{"compound": "gold (Au)", "experiment": "C44 42 GPa (cubic, single crystal, 296.5 K), transverse speed of sound 1.2 km/s (approximate), Debye temperature 170 K (fcc)", "method": "DFT-PBEsol", "c44 [GPa]": 35.17, "S-wave velocity of the polycrystalline material [km s⁻¹]": 1.112, "elastic Debye temperature θD [K]": 146.4}
{"compound": "half-Heusler HfNiSi", "method": "DFT-PBEsol", "c44 [GPa]": 94.76, "Poisson's ratio (Voigt–Reuss–Hill average)": 0.262, "isotropic aggregate VP [km s⁻¹]": 5.598, "S-wave velocity of the polycrystalline material [km s⁻¹]": 3.179, "elastic Debye temperature θD [K]": 421.1}
{"compound": "HfMoN2", "space_group": "P-6m2, no. 187", "method": "PET-OMAD-S (machine-learned potential)", "c44 [GPa]": 127.2, "Poisson's ratio (Voigt–Reuss–Hill average)": 0.313, "isotropic aggregate VP [km s⁻¹]": 6.118, "S-wave velocity of the polycrystalline material [km s⁻¹]": 3.191, "elastic Debye temperature θD [K]": 485.0}
{"compound": "AlB2-type ScB2", "space_group": "P6/mmm", "experiment": "Debye temperature 790 K (AlB2 type, calorimetric, corrected value from low-temperature heat capacity)", "method": "PET-OMAD-S (machine-learned potential)", "c44 [GPa]": 169.7, "highest Γ-point phonon frequency of the simulation cell [cm-1]": 766.5, "Poisson's ratio (Voigt–Reuss–Hill average)": 0.120, "isotropic aggregate VP [km s⁻¹]": 10.58, "S-wave velocity of the polycrystalline material [km s⁻¹]": 6.950, "elastic Debye temperature θD [K]": 1058}
{"compound": "L11 NiCu", "space_group": "R-3m", "method": "PET-OMAD-S (machine-learned potential)", "c44 [GPa]": 59.58, "Poisson's ratio (Voigt–Reuss–Hill average)": 0.324, "isotropic aggregate VP [km s⁻¹]": 5.552, "S-wave velocity of the polycrystalline material [km s⁻¹]": 2.835, "elastic Debye temperature θD [K]": 428.4}
{"compound": "In2GaAs2Sb", "space_group": "I-4m2", "method": "MACE-MPA-0 (machine-learned potential)", "c44 [GPa]": 30.45, "Poisson's ratio (Voigt–Reuss–Hill average)": 0.311, "Vickers hardness HV from an empirical formula [GPa]": 3.171, "isotropic aggregate VP [km s⁻¹]": 3.801, "S-wave velocity of the polycrystalline material [km s⁻¹]": 1.990, "elastic Debye temperature θD [K]": 213.8}
{"compound": "RbO3Br", "space_group": "R3m", "method": "DFT-PBEsol", "c44 [GPa]": 14.21, "Poisson's ratio (Voigt–Reuss–Hill average)": 0.225, "isotropic aggregate VP [km s⁻¹]": 3.058, "S-wave velocity of the polycrystalline material [km s⁻¹]": 1.821, "elastic Debye temperature θD [K]": 230.6}
{"compound": "Nb2ZrCN2", "space_group": "P3m1, no. 156", "method": "PET-OMat-S (machine-learned potential)", "c44 [GPa]": 173.0, "Poisson's ratio (Voigt–Reuss–Hill average)": 0.281, "isotropic aggregate VP [km s⁻¹]": 7.616, "S-wave velocity of the polycrystalline material [km s⁻¹]": 4.204, "elastic Debye temperature θD [K]": 616.3}
{"compound": "InBNSb", "space_group": "R3m", "method": "PET-OMAD-S (machine-learned potential)", "c44 [GPa]": 26.33, "Poisson's ratio (Voigt–Reuss–Hill average)": 0.304, "isotropic aggregate VP [km s⁻¹]": 4.896, "S-wave velocity of the polycrystalline material [km s⁻¹]": 2.596, "elastic Debye temperature θD [K]": 335.9}
{"compound": "beryllium hydride (BeH2)", "space_group": "P3_121, no. 152", "method": "PET-OMAD-S (machine-learned potential)", "c44 [GPa]": 35.09, "Poisson's ratio (Voigt–Reuss–Hill average)": 0.173, "isotropic aggregate VP [km s⁻¹]": 8.572, "S-wave velocity of the polycrystalline material [km s⁻¹]": 5.389, "elastic Debye temperature θD [K]": 909.6}
{"compound": "AlMo3", "space_group": "P4/mmm", "method": "PET-MAD-S 1.6 (machine-learned potential)", "c44 [GPa]": 57.92, "Poisson's ratio (Voigt–Reuss–Hill average)": 0.353, "isotropic aggregate VP [km s⁻¹]": 5.709, "S-wave velocity of the polycrystalline material [km s⁻¹]": 2.720, "elastic Debye temperature θD [K]": 367.1}
{"compound": "MgZnSe2", "space_group": "P63mc", "method": "PET-OMAD-S+D3(BJ) (machine-learned potential)", "c44 [GPa]": 14.38, "Poisson's ratio (Voigt–Reuss–Hill average)": 0.356, "isotropic aggregate VP [km s⁻¹]": 4.297, "S-wave velocity of the polycrystalline material [km s⁻¹]": 2.030, "elastic Debye temperature θD [K]": 237.6}